Simulation summary

The (130) surface of Ti2O3 (Immm) (on: cation) was studied in r2SCAN+U, where its CO adsorption energy at a metal or metalloid cation site equals -0.94 eV.
Within r²SCAN, the (100) surface of Co2Cr3O12 (cobalt chromium oxide) (Pbcn) (on: cation) is found to have a CO adsorption energy at a metal or metalloid cation site of -1.39 eV, a H2O adsorption energy at a metal or metalloid cation site of -1.68 eV and an E_ads(CO) − E_ads(H2O) on a metal or metalloid ion of 0.30 eV.